Compound, Space group, Method, 11 component of the elastic stiffness tensor in Voigt notation [GPa], 12 component of the elastic stiffness tensor in Voigt notation [GPa], 13 component of the elastic stiffness tensor in Voigt notation [GPa], 22 component of the elastic stiffness tensor in Voigt notation [GPa], 23 component of the elastic stiffness tensor in Voigt notation [GPa], 33 component of the elastic stiffness tensor in Voigt notation [GPa]
copper hydroxide fluoride (Cu(OH)F), "P21/c, #14", r2SCAN+rVV10, 124, 56.7, 75.5, 111, 63.3, 126